1. tetragonal CrTi4C4 [I4/m]: optB88-vdW+SOC (remark: other calculations of this phase find no net moment) total spin moment 2.08 μB/formula unit
2. hexagonal C3O3N3Cl3 [P-62m]: r2SCAN+D4 magnetic moment 0.00 μB per formula unit
3. orthorhombic Co5Nb [Cmmm]: SOGGA11 magnetic moment 4.64 μB per formula unit
4. orthorhombic OsReSc [Cmcm]: r²SCAN total magnetic moment 0.00 μB per formula unit